## trigonal Na2Ta6B3S6 [P-31m]
DFT-r2SCAN results
unit cell volume: 284.1 Å³
number of formula units Z: 1

## trigonal Cd3BeS3Te [P3m1]
PET-OMAD-S (machine-learned potential) results
unit cell volume: 192.6 Å³
number of atoms in the cell: 8
volume per atom: 24.07 Å³

## Os2ZrSi [Fm-3m]
DFT-r2SCAN results
unit cell volume: 240.8 Å³
number of atoms in the cell: 16

## 3R-InSe
MACE-MPA-0+D3(BJ) (machine-learned potential) results
unit cell volume (hexagonal axes, 12 atoms): 362.2 Å³
volume per atom: 30.18 Å³

## trigonal BaTlO6I [P312]
MACE-MPA-0 (machine-learned potential) results
unit cell volume: 158.3 Å³
number of atoms in the cell: 9

## trigonal SrCa2MgSi2O8 [P-3]
DFT-r2SCAN results
unit cell volume: 167.6 Å³
number of formula units Z: 1
volume per atom: 11.97 Å³

## rock-salt FeO
DFT-PBEsol results
unit cell volume: 74.24 Å³
number of atoms in the cell: 8
volume per atom: 9.280 Å³

## Pb4Zn4Se7Te [P3m1]
DFT-r2SCAN results
unit cell volume: 484.8 Å³
number of formula units Z: 1
volume per atom: 30.30 Å³

## triclinic Y4Zr3O12 [P-1]
DFT-PBEsol results
unit cell volume: 247.6 Å³
number of formula units Z: 1

## GdNb6PbSn4 [R-3m]
PBE+U results
unit cell volume (hexagonal axes): 1547 Å³
number of formula units Z: 6

## hexagonal Mg2Rh3Ge [P6_3/mmc]
DFT-r2SCAN results
unit cell volume: 188.2 Å³
number of formula units Z: 2

## tetragonal Ba2ZrSnO6 [P4/mmm]
DFT-PBEsol results
unit cell volume (Z = 1): 143.3 Å³
volume per atom: 14.33 Å³

## Ir2Pd2AlAs [P4mm]
LAK results
unit cell volume (6 atoms): 98.81 Å³

## stannite-type Cu2CoSiS4
DFT-PBEsol results
remark: not the ground state
unit cell volume: 270.4 Å³
number of formula units Z: 2

## cubic Mg4Au4Al3Ga [P-43m]
MACE-MPA-0 (machine-learned potential) results
unit cell volume: 244.4 Å³
number of atoms in the cell: 12
volume per atom: 20.37 Å³

## hexagonal Zr3S [P6_322]
r2SCAN+rVV10 results
unit cell volume (Z = 2): 173.0 Å³

## orthorhombic HgCl2 [Pnma]
PET-OMATPES (a learned potential that was trained on r2SCAN), at its own relaxed structure and not DFT's results
unit cell volume: 340.6 Å³
number of atoms in the cell: 12
volume per atom: 28.38 Å³

## LaNiPbH2 [P63/mmc]
DFT-r2SCAN results
unit cell volume (Z = 2): 153.4 Å³

## CrAsF [Pc]
r2SCAN+rVV10 results
unit cell volume (Z = 4): 198.7 Å³

## Sr2CuO3 [Immm]
DFT-r2SCAN results
unit cell volume: 173.6 Å³
number of formula units Z: 2
volume per atom: 14.47 Å³

## cubic ZrGe [F-43m]
DFT-r2SCAN results
unit cell volume (Z = 4): 229.5 Å³

## SrRhCuAs2 [I-4m2]
DFT-r2SCAN results
unit cell volume (Z = 2): 194.9 Å³
volume per atom: 19.49 Å³

## rhombohedral Sc2N [R-3m]
rVV10 results
unit cell volume (hexagonal axes): 145.1 Å³
number of atoms in the cell: 9

## orthorhombic RhAsO4 [Cmmm]
DFT-r2SCAN results
unit cell volume: 118.9 Å³
number of atoms in the cell: 12

## trigonal HfMo2Se2Te4 [P3m1]
r2SCAN+rVV10 results
unit cell volume: 236.5 Å³
number of atoms in the cell: 9
volume per atom: 26.28 Å³

## LiRh2Ge [Immm]
DFT-r2SCAN results
unit cell volume: 100.6 Å³
number of formula units Z: 2

## Se [C2/m]
DFT-PBE results
unit cell volume: 195.4 Å³
number of atoms in the cell: 6

## tetragonal MnFePd3Ni3 [P4mm]
PET-OMat-S (machine-learned potential) results
unit cell volume (Z = 1): 104.2 Å³

## tetragonal CoAg3Zn4 [P4/mmm]
DFT-r2SCAN results
unit cell volume: 115.9 Å³
number of formula units Z: 1

## zircon GdVO4
r2SCAN0 results
unit cell volume (Z = 4): 326.2 Å³

## tetragonal TiAgZn6 [P4/mmm]
DFT-r2SCAN results
unit cell volume (8 atoms): 117.7 Å³

## tetragonal CsNi5Ge3 [P4/mmm]
r2SCAN+rVV10 results
unit cell volume: 150.8 Å³
number of formula units Z: 1